Computed values

r2SCAN gives tetragonal V₃MoMn₂ (P4/mmm) a shear modulus of 98.5 GPa, a Young's modulus of 234 GPa, a Poisson ratio of 0.19, a density of 7.25 g/cm³, a hydrostatic bulk modulus of 124 GPa and a universal anisotropy index of 0.08.
r2SCAN gives hexagonal CeCo₃B₂ (P6/mmm) a shear modulus of 125 GPa, a Young's modulus of 311 GPa, a Poisson ratio of 0.24, a density of 8.53 g/cm³, a hydrostatic bulk modulus of 203 GPa and a universal anisotropy index of 0.19.
r²SCAN+rVV10 gives monolayer ZrSe₃/TaSe₂ a unrelaxed work of separation of 0.284 J/m², a spacing of 3.459 Å, a work function of the contact of 5.570 eV and a change of vacuum level on adding the sheet of -0.132 eV.
r2SCAN gives orthorhombic Mn₅Co₆Sb (Immm) a states at the Fermi level of 0.58 per eV per atom.
r2SCAN gives Ir2Ni4In2C (P4/mmm) a density of states within about 0.2 eV of the Fermi level of 0.380 states/eV per atom.
r²SCAN with HSE06 band edges predicts that oxygen replacing fluorine in cubic scandium fluoride (Pm3̄m) has a transition level below conduction band (+2/+1) of 7.87 eV, a transition level above valence band (+1/0) of 2.06 eV, a transition level below conduction band (+1/0) of 6.74 eV, a transition level above valence band (0/-1) of 4.15 eV and a transition level below conduction band (0/-1) of 4.65 eV.
r2SCAN predicts that cubic Cs₃(BH₄)(B₁₂H₁₂) (P23) has a nearest neighbours (B–H) of 1.19 Å and a nearest neighbours (Cs–H) of 2.82 Å.
r2SCAN predicts that cubic Ba₂NiSbO₆ (Fm3̄m) has a formation energy of -2.1 eV/atom.
r2SCAN gives tetragonal Sc₂BiO (P4/nmm) an electrons per atom (filled shells, Sc 3d) of 1.7, a band centre from the Fermi level (filled shells, Sc 3d) of -3.25 eV, an electrons per atom (filled shells, Bi 6s) of 1.7, a band centre from the Fermi level (filled shells, Bi 6s) of -11.82 eV, an electrons per atom (filled shells, Bi 6p) of 4.0 and a band centre from the Fermi level (filled shells, Bi 6p) of -3.21 eV.
r²SCAN+rVV10 predicts that trigonal Mn₅Te₈ (P3̄m1) has a states at the Fermi level per eV per atom of its element (Mn 3d) of 0.18, a states at the Fermi level per eV per atom of its element (Te 5s) of 0.008 and a states at the Fermi level per eV per atom of its element (Te 5p) of 0.45.
r2SCAN predicts that CuSnF6 (P-1) has an energy above hull of 0.0 meV/atom, a cohesive energy of 3.93 eV/atom, a density of 4.68 g/cm³ and a formation energy with spin-orbit coupling of -2.373 eV/atom.
r2SCAN gives monoclinic KLiRu₂O₈ (C2/m) a nearest neighbours (Ru–O) of 1.71 Å, a nearest neighbours (Li–O) of 2.02 Å and a nearest neighbours (K–O) of 2.76 Å.
r2SCAN gives orthorhombic VAlGe (Fdd2) a mean Bader charge (V) of 0.53 e, a mean Bader charge (Al) of 0.87 e and a mean Bader charge (Ge) of -1.40 e.
PET-OMAD-S (machine-learned potential) predicts that orthorhombic BaSBr (Immm) has a volume of 34 Å³/atom.
r²SCAN+rVV10 gives monoclinic Cs₃Ta₂Ni₃S₈ (C2) a site moments (Ta) of -0.04 μB.
r2SCAN gives orthorhombic K₂NaSbS₂Se₂ (Fmm2) a mean distance from K to its 6 nearest neighbours of 3.382 Å.